G0W0+BSE predicts that tetragonal CuN2P (space group I-42d) has a refractive index at 589 nm with excitons of 2.416.
PET-OMat-S (machine-learned potential) gives Pb3Ni2O5 (space group Cmmm) (remark: without LO-TO splitting) a highest zone-center phonon frequency of 505 cm⁻¹.
DFT-r2SCAN gives monoclinic Bi5In2O12 (space group C2/m) a resistivity times mean free path along worst axis of 596 ×10⁻¹⁶ Ω m² and a spin polarisation of current of -91 %.
r2SCAN+rVV10 gives Y6Sb2PTe3 (space group C2/m) a mean Bader basin volume (Y) of 16.7 Å³, a mean Bader basin volume (Sb) of 40.7 Å³, a mean Bader basin volume (P) of 33.0 Å³ and a mean Bader basin volume (Te) of 41.2 Å³.
r2SCAN+U predicts that monoclinic Cl9CrCu2K3 (space group C2/m) has a net magnetic moment of 0.27 μB per atom.
DFT-r2SCAN gives monoclinic BaMo2O12P2 (space group P2_1/c) (T = 600 K) a frequency below which heat is carried in 100 nm grains (50%) of 65 cm-1 and a frequency below which heat is carried in 100 nm grains (90%) of 338 cm-1.
DFT-r2SCAN gives tetragonal CaGaSr2 (space group P4/mmm) a quadrupole coupling size (Ca) of 0.478 MHz, a highest NQR line (Ca) of 0.102 MHz, a field gradient Vzz (Ga) of -2.23 ×10²¹ V/m², a field gradient's asymmetry (Ga) of 0.00, a quadrupole coupling size (Ga) of 9.24 MHz and a highest NQR line (Ga) of 4.62 MHz.
DFT-r2SCAN gives Y2VPt3Si4 (space group P-4m2) a formation energy of -1.07 eV per atom.
DFT-r2SCAN gives CaLaRh2N2 (space group P-4m2) a shear modulus of 50.5 GPa, a Young's modulus of 133 GPa, a Poisson ratio of 0.32, a density of 6.67 g/cm³, a hydrostatic bulk modulus of 112 GPa and a universal anisotropy index of 2.4.
r2SCAN+rVV10 gives orthorhombic Ag2SSbSe2 (space group Cmc2_1) a mean Bader basin volume (Ag) of 21.3 Å³, a mean Bader basin volume (Sb) of 24.6 Å³, a mean Bader basin volume (Se) of 27.2 Å³ and a mean Bader basin volume (S) of 25.7 Å³.
DFT-r2SCAN gives monoclinic Ag4Al2La3 (space group C2/m) a mean Bader charge (La) of 1.42 e, a mean Bader charge (Ag) of -1.18 e and a mean Bader charge (Al) of 0.23 e.
r2SCAN+D3(BJ) gives TeSeO6 (space group Pnn2) a hole mass (harmonic mean over directions) of 2.310 m_e.